DFT results

AgSe (C2/m)
functional: r²SCAN+rVV10
cell volume V (Z = 4): 170.1 Å³

KAuSe2 (P4/mbm)
functional: PET-OMat-S (machine-learned potential)
cell volume V (8 atoms): 233.4 Å³

Ti8N5 (R-3m)
functional: r²SCAN
unit-cell volume (hexagonal axes, Z = 3): 447.7 Å³

Cu2Zn4AlSi (P-6m2)
functional: SevenNet-l3i5 (machine-learned potential)
cell volume: 117.8 Å³
number of atoms in the cell: 8
volume per atom: 14.73 Å³